Simulation summary

Compound  Space group  System  Method  Result
Cd2Zn3S4Se  Imm2, #44  (010) slab, 7.9 Å thick film  r2SCAN meta-GGA  specific surface energy 0.46 J m-2
TaWSe2Te2  P3m1, #156  -  PBEsol+SOC  near-Fermi-level density of states (DOS, window half-width ≈ 0.2 eV) 0.460 states/eV per atom
HfCr6Ge5As  Pm  -  r2SCAN meta-GGA  computed bandgap 0.00 eV
NbWMoS6  P3m1, #156  ε_[11-20] = +1.5%, uniaxial  rVV10  near-Fermi-level density of states (DOS, window half-width ≈ 0.2 eV) 0.322 states/eV per atom; energy relative to the unstrained structure 2.261 meV/atom; σ (uniaxial, tension positive) 2.500 GPa
tricobalt boride  Pnma, #62  -  r2SCAN meta-GGA  Fermi-level density of states 0.78 per eV per atom
cubic inverse perovskite Ca3GeO  -  -  MACE-MPA-0 (machine-learned potential)  softest optical mode frequency at q = 0 (negative if unstable) 104.8 cm⁻¹
BaReO4Cl  Pmn21, #31  -  r2SCAN meta-GGA  hole effective mass along a 1.3 m₀; mh* along c 2.4 m₀
Pd3PtIn2Te6  P-3m1  -  r2SCAN+rVV10  bulk modulus 52 GPa
La2AuGaTe5  Cmc21, #36  -  r2SCAN+rVV10 shifted to the HSE06 gap  computed optical absorption onset relative to Eg 0.10 eV; photon energy hν at the 10 per micron onset of direct absorption 1.67 eV; α_direct at λ = 589 nm 23 per μm; ideal PCE at 0.5 μm absorber thickness (direct transitions only) 11.3 %
Ge(SO4)2·2H2O  P21/c, #14  -  r2SCAN+rVV10  hull distance 0.0 meV/atom; E_coh 4.19 eV per atom; ρ 3.08 g/cm³
YAsO3  R-3, #148  -  r2SCAN+rVV10  O 2p orbital occupancy per atom 4.9; occupied O 2p band center relative to the valence band maximum -2.26 eV
ThTe3  P21/m  electrons  HSE06+SOC  maximum PF/τ at 300 K 21 ×10¹⁰ W/(m K² s); maximum PF/τ at 600 K 55 ×10¹⁰ W/(m K² s); maximum PF/τ at 900 K 98 ×10¹⁰ W/(m K² s)
KCuTiS3  Cmcm, #63  -  HSE06 hybrid DFT  computed bandgap 0.59 eV
Ac2PaN4  Pbam  -  r2SCAN meta-GGA  Pa–N nearest-neighbor distance 2.18 Å; Ac–N nearest-neighbor distance 2.56 Å
Ta2AuAl  I4/mmm, #139  (112) slab, Ta2AuAl-terminated, with Ta2AuAl beneath  r2SCAN meta-GGA  direction-averaged surface stress (tensile positive) 3.5 N/m
CmTeI  Pmmn, #59  -  r2SCAN+rVV10  absolute local spin moment on curium including SOC 6.66 μ_B